Computed values

Within GFN1-xTB (tight binding), delta′-Ti₂N is found to have a unit-cell volume of 146.8 Å³ and a number of formula units Z of 4. Within PBEsol, CoTiSi (space group #62) is found to have a unit-cell volume of 151.6 Å³ and a number of formula units Z of 4. Within r2SCAN+rVV10, C₁₆H₈F₂N₂O₂ (space group #14) is found to have a unit-cell volume of 575.4 Å³, a number of atoms in the cell of 60 and a volume per atom of 9.590 Å³. PtHfSi (space group #216) was studied in vdW-DF-C09, where its unit-cell volume (12 atoms) equals 222.5 Å³.